{"formula": "ZrHfSrBaO₆", "sg": "F4̄3m, cubic", "xc": "DFT (r2SCAN)", "volume of the unit cell [Å³]": 577.1, "number of atoms in the cell": 40}
{"formula": "IrAg₂Sr₂O₆", "sg": "C2/m, monoclinic", "xc": "DFT (r2SCAN)", "conventional cell volume [Å³]": 395.8, "number of atoms in the cell": 22, "volume per atom [Å³]": 17.99}
{"formula": "CaSrBr₂", "sg": "R3̄m, rhombohedral", "xc": "DFT (r2SCAN)", "cell volume (hexagonal axes) [Å³]": 484.4, "number of formula units Z": 3}
{"formula": "MoBa₃O₆", "sg": "P2₁/c, monoclinic", "xc": "DFT (r2SCAN)", "cell volume V [Å³]": 337.8, "number of formula units Z": 2, "volume per atom [Å³]": 16.89}
{"formula": "Ru₂TaGe", "sg": "Fm3̄m, cubic", "xc": "TM", "unit-cell volume (Z = 4) [Å³]": 233.8}
{"formula": "TcTiLi₄O₆", "sg": "C2/m, monoclinic", "xc": "DFT (r2SCAN)", "conventional cell volume [Å³]": 209.8, "number of formula units Z": 2}
{"formula": "Y₂MgS₃", "sg": "P3̄m1, trigonal", "xc": "TM", "conventional cell volume [Å³]": 118.8, "number of formula units Z": 1}
{"formula": "ZrBeN₂", "sg": "P3m1, trigonal", "xc": "DFT-PBE", "unit-cell volume [Å³]": 42.80, "number of atoms in the cell": 4, "volume per atom [Å³]": 10.70}
{"formula": "hexagonal CuSe", "xc": "PET-OMat-S (machine-learned potential)", "volume of the unit cell [Å³]": 244.8, "number of atoms in the cell": 12}
{"formula": "LiAgH2", "sg": "Pmn21", "xc": "DFT-PBE", "unit-cell volume (Z = 2) [Å³]": 85.44}
{"formula": "ZnCu₂SiTeSe₃", "sg": "Cm, monoclinic", "xc": "DFT (r2SCAN)", "cell volume (Z = 2) [Å³]": 358.7}
{"formula": "PbIr", "sg": "Cmcm, orthorhombic", "xc": "PET-MAD-S 1.6 (machine-learned potential)", "volume of the conventional unit cell (Z = 4) [Å³]": 169.1, "volume per atom [Å³]": 21.14}
{"formula": "Pb₃Sn₃Se₅Te", "sg": "P3m1, trigonal", "xc": "DFT-PBEsol", "unit-cell volume (Z = 1) [Å³]": 337.4}
{"formula": "Pb₄Au₃CuLa₂", "sg": "P4̄m2, tetragonal", "xc": "DFT-PBEsol", "unit cell volume [Å³]": 250.0, "number of atoms in the cell": 10}
{"formula": "InNi₂Tb", "sg": "Pmma, orthorhombic", "xc": "DFT (r2SCAN)", "cell volume (8 atoms) [Å³]": 141.0}
{"formula": "Bi₂Mg₂Ca", "sg": "P3̄m1, trigonal", "xc": "DFT (LDA)", "cell volume V (Z = 1) [Å³]": 143.4, "volume per atom [Å³]": 28.68}
{"formula": "Ca2CrOF6", "sg": "Cc", "xc": "PBE+U", "cell volume [Å³]": 510.4, "number of atoms in the cell": 40}
{"formula": "Zn₄SSe₃", "sg": "P3m1, trigonal", "xc": "DFT-PBEsol", "unit cell volume [Å³]": 172.5, "number of formula units Z": 1, "volume per atom [Å³]": 21.56}
{"formula": "CoNiV2As4", "sg": "P-3m1", "xc": "DFT-PBEsol", "unit-cell volume [Å³]": 114.0, "number of atoms in the cell": 8, "volume per atom [Å³]": 14.25}
{"formula": "Mn₂NaKF₇", "sg": "Imma, orthorhombic", "xc": "PBE+U", "cell volume V (Z = 4) [Å³]": 661.3}
{"formula": "kyawthuite (BiSbO4)", "sg": "C2/c", "xc": "r2SCAN+rVV10", "unit cell volume (24 atoms) [Å³]": 309.4, "volume per atom [Å³]": 12.89}
{"formula": "Cu₅Mo", "sg": "P4/mmm, tetragonal", "xc": "DFT (r2SCAN)", "unit cell volume (6 atoms) [Å³]": 73.05}
{"formula": "Zn2SeTe", "sg": "P3m1", "xc": "DFT-PBE", "cell volume [Å³]": 106.2, "number of formula units Z": 1}
{"formula": "WMoN2", "sg": "P-6m2", "xc": "PET-OMAD-S (machine-learned potential)", "conventional cell volume [Å³]": 79.09, "number of atoms in the cell": 8, "volume per atom [Å³]": 9.887}
{"formula": "TaSi₃C₂Ge₂", "sg": "P3m1, trigonal", "xc": "rVV10", "unit-cell volume [Å³]": 125.7, "number of atoms in the cell": 8, "volume per atom [Å³]": 15.71}
{"formula": "CsRbLi2Zn2O4", "sg": "C222", "xc": "DFT-PBEsol", "cell volume [Å³]": 287.2, "number of formula units Z": 2, "volume per atom [Å³]": 14.36}
{"formula": "Sn₄Au₃InSr₂", "sg": "P4̄m2, tetragonal", "xc": "optPBE-vdW", "conventional cell volume [Å³]": 269.2, "number of atoms in the cell": 10, "volume per atom [Å³]": 26.92}
{"formula": "Ti₂FeSi₂", "sg": "C2/m, monoclinic", "xc": "PET-OMat-S (machine-learned potential)", "cell volume [Å³]": 280.7, "number of atoms in the cell": 20}
{"formula": "Al₄PtCuIr₂", "sg": "C222, orthorhombic", "xc": "DFT (r2SCAN)", "cell volume [Å³]": 219.8, "number of atoms in the cell": 16}
{"formula": "Hf6PtPd", "sg": "Pm-3", "xc": "PET-OMat-S (machine-learned potential)", "volume of the conventional unit cell (8 atoms) [Å³]": 159.3, "volume per atom [Å³]": 19.91}
{"formula": "half-Heusler BiNiSc", "xc": "DFT (LDA)", "unit cell volume [Å³]": 227.6, "number of formula units Z": 4}
{"formula": "RuNi", "sg": "Pm3̄m, cubic", "xc": "PET-OMat-S (machine-learned potential)", "unit cell volume (2 atoms) [Å³]": 24.66}